Calculated properties

We ran HSE06 on LaSnSbSe6 (P312) and found that its cell volume (9 atoms) is 262.9 Å³ and its volume per atom is 29.21 Å³.

We ran r2SCAN+U+rVV10 on Cs2KMnCl6 (I4/mmm) and found that its cell volume is 602.4 Å³, its number of formula units Z is 2 and its volume per atom is 30.12 Å³.

We ran LDA on GeS2 (Pa-3) and found that its cell volume (12 atoms) is 207.1 Å³ and its volume per atom is 17.26 Å³.

When scheelite-type EuMoO4 is calculated with r2SCAN, the cell volume is 332.9 Å³ and the number of formula units Z is 4.

We ran PBEsol on V2AlC (R3m) and found that its cell volume (hexagonal axes) is 140.4 Å³, its number of atoms in the cell is 12 and its volume per atom is 11.70 Å³.

We ran PET-MAD-S 1.6 (machine-learned potential) on RbCuTiN2 (P-4m2) and found that its cell volume (5 atoms) is 84.16 Å³ and its volume per atom is 16.83 Å³.

We ran PET-MAD-S 1.6 (machine-learned potential) on ordered Mg0.25Zn0.75O (R3m) and found that its cell volume (hexagonal axes) is 283.1 Å³, its number of atoms in the cell is 24 and its volume per atom is 11.79 Å³.

When Lu2SbO3Br3 (P-3m1) is calculated with r2SCAN+D4, the cell volume (18 atoms) is 368.6 Å³ and the volume per atom is 20.48 Å³.

When Mn8AlSi15O40 (P1) is calculated with r2SCAN+U, the cell volume is 622.7 Å³ and the number of formula units Z is 1.

When TiMnSb (P4/nmm) is calculated with r2SCAN, the cell volume is 103.0 Å³ and the number of formula units Z is 2.

When PbSn2S2Se (Cmc21) is calculated with r2SCAN, the cell volume (24 atoms) is 674.6 Å³.

We ran LDA on cubic Rb3Bi and found that its cell volume (Z = 4) is 659.5 Å³.